Computed values

formula  symmetry  method  result
hexagonal Th3TlC2  P6_3/mmc, No. 194  r2SCAN, harmonic, at constant volume  harmonic phonon specific heat Cph at 298 K using the r2SCAN functional 138.0 J/(mol K)
tetragonal TiZrAg  I4mm, No. 107  PBEsol+DMFT  Sommerfeld parameter γ 4.335 mJ/(mol K²)